{"compound": "EuIrGa2", "space_group": "Cmcm", "method": "r2SCAN meta-GGA", "total spin moment [μB per formula unit]": 6.94}
{"compound": "monoclinic CsCrF₃", "space_group": "C2/c, #15", "method": "r²SCAN+U+rVV10", "total spin moment [μB per formula unit]": 0.00}
{"compound": "orthorhombic Sr₂RhO₅", "space_group": "Pnma, #62", "method": "r2SCAN meta-GGA", "magnetic moment [μB/formula unit]": 0.00}
{"compound": "hexagonal U₂Co₃Si", "space_group": "P6₃/mmc, #194", "method": "PBEsol+SOC", "total spin moment per formula unit [μB]": 0.25}